Q: What does DFT (r2SCAN) give for the (11-1) surface of Ti2GeSi3 (C2)?
A: The surface energy is 1.69 J/m².

Q: What does a search for surface states (r2SCAN) give for O5RaTi2 (#62)?
A: The calculated reach of empty surface states into the gap is 0.05 eV, the calculated reach of filled surface states into the gap is 0.00 eV and the calculated part of the gap that surface states fill is 0.05 eV.

Q: What does DFT (r2SCAN) give for CoPaPb2S5 (#36)?
A: The electrons per atom (filled shells, Pb 6s) is 1.9, the band centre from the valence band top (filled shells, Pb 6s) is -7.91 eV, the electrons per atom (filled shells, Pb 6p) is 1.4, the electrons per atom (filled shells, Co 3d) is 7.6, the band centre from the valence band top (filled shells, Co 3d) is -2.25 eV and the electrons per atom (filled shells, Pa 6d) is 2.8.

Task: estimate the DFT (r2SCAN) result for AuLa5 (#8).
Answer: nearest neighbours (La–Au) 3.12 Å and nearest neighbours (La–La) 3.52 Å

Q: What does r2SCAN+rVV10 give for the (311) surface of L12 TiCo3 (Pm-3m) (6.4 Å film) (remark: doubtful)?
A: The density of states within about 0.2 eV of the Fermi level is 0.744 states/eV per atom, the spin polarisation near the Fermi level is -60.29 % and the largest spin moment on one atom is 1.895 μB.

Q: What does hybrid DFT (HSE06) give for a Zn vacancy (V_Zn) in S4Y2Zn (#62)?
A: The transition level below conduction band (+4/+2) is 3.16 eV, the transition level above valence band (+2/0) is 0.86 eV, the transition level below conduction band (+2/0) is 2.52 eV, the transition level above valence band (0/-2) is 1.01 eV and the transition level below conduction band (0/-2) is 2.37 eV.

Q: What does DFT (r2SCAN) give for ordered Hg0.25Cd0.75O (#31)?
A: The sunlight absorbed by an opaque piece is 83 %, the daylight through a 10 nm film is 77 %, the width of hyperbolic range is 0.00 eV and the mean interband ε2 from 800 to 2500 nm is 3.5.

Q: What does HSE06 + spin-orbit coupling give for Ba3Zn2As4 (C2/m)?
A: The undoped conductivity over relaxation time (300 K) is 4.7 ×10¹⁸ per Ω m s, the undoped conductivity over relaxation time (600 K) is 8.1 ×10¹⁸ per Ω m s and the undoped conductivity over relaxation time (900 K) is 11 ×10¹⁸ per Ω m s.